NiPtMg$_4$Li$_2$ in R$\bar{3}$m by PET-OMat-S (machine-learned potential) -> unit-cell volume (hexagonal axes, 24 atoms) 389.2 Å³
Au2InSn3 in P-4m2 by DFT (PBEsol) -> unit cell volume 146.3 Å³, number of formula units Z 1
Mg3Cd3Se5Te in P3m1 by PBEsol0+SOC -> conventional cell volume (Z = 1) 333.6 Å³
PdPtSe3 in P2/c by r2SCAN+rVV10 -> unit-cell volume 234.7 Å³, number of atoms in the cell 10
AlOCl in Pmmn by MACE-MPA-0+D3(BJ) (machine-learned potential) -> cell volume V 92.93 Å³, number of formula units Z 2
Ca5MgSnO8 in Immm by HSE06 hybrid DFT -> unit-cell volume (Z = 2) 412.5 Å³
PtRhV in Cmcm by r2SCAN meta-GGA -> conventional cell volume 166.6 Å³, number of formula units Z 4, volume per atom 13.88 Å³
InAu$_6$Pd in I4/mmm by r2SCAN+D3(BJ)-ATM -> unit cell volume 277.7 Å³, number of formula units Z 2, volume per atom 17.36 Å³
PtCo$_{10}$Fe$_3$ in P3m1 by DFT (PBEsol) -> volume of the conventional unit cell (Z = 1) 154.5 Å³
WTa$_2$HfC$_4$ in P2/m by MACE-MPA-0 (machine-learned potential) -> conventional cell volume 179.9 Å³, number of formula units Z 2, volume per atom 11.24 Å³
Ir$_2$FeMn in P4/mmm by DFT (PBE) -> cell volume 52.84 Å³, number of atoms in the cell 4
RbIF6 in R-3m by DFT (PBE) -> unit cell volume (hexagonal axes, 24 atoms) 502.3 Å³
Y$_4$S$_4$TeSe in C2/m by r2SCAN meta-GGA -> conventional cell volume 579.9 Å³, number of formula units Z 2, volume per atom 28.99 Å³
SnAcCsS$_4$ in P2$_1$/m by r2SCAN+rVV10 -> conventional cell volume 441.0 Å³, number of formula units Z 2
HgCd$_2$SnS$_4$ in I$\bar{4}$2m by r2SCAN meta-GGA -> cell volume V 441.1 Å³, number of formula units Z 2, volume per atom 27.57 Å³
Ta3SiN in Cmcm by r2SCAN meta-GGA -> volume of the unit cell (Z = 4) 277.6 Å³
diamond cubic Si by DFT (PBE) -> unit cell volume 163.5 Å³, number of atoms in the cell 8, volume per atom 20.43 Å³
cristobalite-type BPO$_4$ by MS2 -> unit cell volume 126.9 Å³, number of atoms in the cell 12, volume per atom 10.57 Å³
Cu2NCl in P-4m2 by DFT (PBE) -> cell volume 60.38 Å³, number of atoms in the cell 4
Pb$_4$BaSe$_5$ in Immm by HSE06 hybrid DFT -> unit cell volume (Z = 2) 616.1 Å³
Sn$_6$Bi$_2$Se$_9$ in Cmcm by r2SCAN+rVV10 -> volume of the unit cell (68 atoms) 1880 Å³
cubic BN by PBE+rVV10L -> volume of the unit cell (8 atoms) 47.47 Å³
Au$_3$O$_2$ in R$\bar{3}$m by HSE06 hybrid DFT -> unit cell volume (hexagonal axes, 15 atoms) 253.2 Å³
TiMo$_2$Ta$_3$Nb$_6$ in Immm by MACE-MPA-0 (machine-learned potential) -> unit cell volume (24 atoms) 422.5 Å³, volume per atom 17.60 Å³
InTaNF3 in Cmc21 by HSE06 hybrid DFT -> unit cell volume (Z = 4) 506.4 Å³, volume per atom 21.10 Å³
V$_2$TiO$_4$ in Fd$\bar{3}$m by PBE0 -> unit cell volume 612.6 Å³, number of formula units Z 8
Nb$_3$Ta$_2$N$_5$ in P$\bar{6}$m2 by mBEEF -> unit cell volume 106.5 Å³, number of formula units Z 1
Cd$_4$P$_6$ICl in C2 by r2SCAN meta-GGA -> unit cell volume 564.2 Å³, number of atoms in the cell 24
ZnPt$_2$Ge$_2$ in P$\bar{3}$m1 by HISS+SOC -> unit cell volume (5 atoms) 82.91 Å³, volume per atom 16.58 Å³
KI in Fm-3m by r2SCAN meta-GGA -> cell volume V (Z = 4) 357.6 Å³
Hf$_3$S$_5$Se in R3 by r2SCAN+rVV10 -> unit cell volume (hexagonal axes, 27 atoms) 616.1 Å³
LaCaSi$_2$ in Amm2 by r2SCAN meta-GGA -> unit cell volume 197.8 Å³, number of formula units Z 2